First-principles data

La2PdCuZn4 (Amm2); vdW-DF2; volume of the conventional unit cell (16 atoms) 353.4 Å³; volume per atom 22.09 Å³
AlInSb2 (C2); PET-OMat-S+D3(BJ) (machine-learned potential); volume of the conventional unit cell 255.3 Å³; number of formula units Z 2
C12H13NO8 (P-1); r²SCAN+rVV10; volume of the conventional unit cell 615.4 Å³; number of formula units Z 2
UHfN2 (R-3m); r²SCAN; volume of the conventional unit cell (hexagonal axes, 12 atoms) 157.0 Å³